First-principles data

tetragonal C8H32N4O16P4 in I-4, No. 82, under 1 GPa / rVV10 / calculated VBM–CBM gap 5.24 eV
tetragonal lead dioxide in I4_1/amd, No. 141 / HSE06 hybrid DFT / calculated VBM–CBM gap 0.66 eV [experiment: PbO2 (β, P42/mnm): optical gap = 1.7 eV]
orthorhombic Ba3AlP3 in Cmce, No. 64, T = 300 K / r²SCAN+rVV10 / median free path ℓ of the phonons that carry heat 40 nm / median velocity of the phonons responsible for heat conduction 1.9 km/s / τ_median of heat-conducting phonons 16 ps
CaAl2Si2O7(OH)2·H2O in Cmcm / B3LYP / E_f -2.55 eV/atom [experiment: formation enthalpy = -1165.2 kcal/mol for CaAl2Si2O8(H2O)2 (lawsonite, 298 K)]
orthorhombic KGeON in Pca2_1, No. 29 / r2SCAN meta-GGA / rms vibrational amplitude of potassium along a single axis at T = 0 K 0.058 angstrom / rms vibrational amplitude of germanium along a single axis at T = 0 K 0.034 angstrom / rms vibrational amplitude of oxygen along a single axis at T = 0 K 0.062 angstrom / rms vibrational amplitude of nitrogen along a single axis at T = 0 K 0.054 angstrom
tetragonal ScCo4Sb2 in P4_2/mnm, No. 136 / r2SCAN meta-GGA / total DOS at the Fermi energy calculated with SOC 0.51 per eV per atom
orthorhombic CsHoCoSe3 in Cmcm, No. 63 / r2SCAN meta-GGA / mean Co spin moment together with the spin it induces in its surroundings 2.85 Bohr magnetons
Ba2H2Po in I4/mmm / r²SCAN+rVV10 / V/N 27.4 Å³/atom
rhombohedral Li2CaMnI6 in R3, No. 146 / r²SCAN+U+rVV10 / m_e* (DOS) 6.4 m_0 / effective density of states in the conduction band at 300 K 4e+20 per cm³ / energy of the next same-spin conduction band above the lowest conduction band 0.03 eV / effective mass of a hole (m*_h) 3.5 m_0 / m_dh* 8.4 m_0 / valence band effective density of states N_v at 300 K 6.1e+20 per cm³
Ti3PtS3Se5 in P3m1 / r2SCAN meta-GGA (remark: doubtful: it includes the strain energy of another functional's geometry) / E_f -1.14 eV/atom
SrCu4As2 in R-3m, electrons / HSE06 with spin–orbit coupling / S (300 K, doping 1e+18 cm⁻³) -10 μV K⁻¹ / S (300 K, doping 1e+19 cm⁻³) -10 μV K⁻¹ / S (300 K, doping 1e+20 cm⁻³) -11 μV K⁻¹ / S (300 K, doping 1e+21 cm⁻³) -12 μV K⁻¹
triclinic LiSr2Mg2AlN4 in P1, No. 1 / r²SCAN+U ΔSCF, scaled to measurement / estimated position of the lowest-energy 4f–5d absorption of trivalent cerium 1.98 eV
hexagonal Ba4SrAl5Ge in P-6m2, No. 187 / r2SCAN meta-GGA / (ρλ)_max (worst transport axis) 80.2 ×10⁻¹⁶ Ω m²
Co(VO)2(PO4)2 in P21/c / r²SCAN+U / O 2p orbital occupancy per atom 5.0 / band center ε_2p − E_VBM of occupied O states -4.21 eV
cubic CeIn3 in Pm-3m, No. 221 / r2SCAN meta-GGA / calculated density 7.77 g/cm^3
orthorhombic La3Ni3Ge2 in Cmcm, No. 63 / r2SCAN meta-GGA / small-sphere absorption in water over the 400–700 nm range 19 μm²/μm³ / small-sphere absorption in water over the 700–1350 nm range 5.8 μm²/μm³
Mn6CoRu5 in Immm / r2SCAN meta-GGA / average Bader volume of Mn 10.2 Å³ / average Bader volume of Co 12.8 Å³ / average Bader volume of Ru 16.8 Å³
orthorhombic LaY5Mg6 in Cmmm, No. 65 / r2SCAN meta-GGA / incompressibility 40 GPa
monoclinic Ag3FeV2O8 in C2/c, No. 15, (001) surface plane, outermost layer half a layer of Ag, subsurface O, from the bulk band edges / r²SCAN+U / valence band maximum below the vacuum level 5.80 eV
tetragonal Ba4Zn in I4/mmm, No. 139 / AM05 / lowest zone-center optical phonon frequency (negative if imaginary) 34.69 cm⁻¹
orthorhombic Y2Au4Zn3 in Cmce, No. 64 / r2SCAN meta-GGA / unscreened intraband plasma energy 3.60 eV / minimum unscreened plasma energy over polarizations 3.34 eV / lowest bulk plasmon energy 11.90 eV / Q_LSP (−ε′/ε″) at 633 nm 0.62 / solar absorptance α_s (opaque) 33 % / fraction of daylight transmitted by a 10-nm-thick film 27 %
tetragonal HfVH4 in P4/mmm, No. 123 / r2SCAN meta-GGA / max. atomic moment 1.39 Bohr magnetons / magnetization 0.47 T / absolute value of the spin polarization at E_F 5 % / energy by which FM order is favored over the best competing order 93 meV per magnetic atom
orthorhombic YFeIr in Imma, No. 74 / r2SCAN meta-GGA / unscreened plasma frequency 3.87 eV / root-mean-square Fermi velocity 4.26 ×10⁵ m/s / product of resistivity and mean free path 15.0 ×10⁻¹⁶ Ω m² / smallest principal plasma frequency 3.78 eV / ω_p,max 4.00 eV / resistivity × MFP along the best axis 13.6 ×10⁻¹⁶ Ω m²
orthorhombic Sr2ZnP2 in Ibam, No. 72, oxygen incorporated on the phosphorus sublattice, at the defect's most favorable μ limit / r²SCAN+rVV10 with HSE06 band edges / formation energy in the +1 charge state with the Fermi level at the valence band maximum 1.16 eV